Calculated properties

- (001)-oriented Hf2Bi surface in I4/mmm, No. 139, slab: large: the study of adsorption in BEEF-vdW (on RPBE's structures) BEEF-vdW ensemble spread of the H* binding energy 0.11 eV, BEEF-vdW ensemble spread of the Cl* binding energy 0.13 eV, σ_BEEF-vdW(ΔE_ads(H) − ΔE_ads(Cl)) 0.08 eV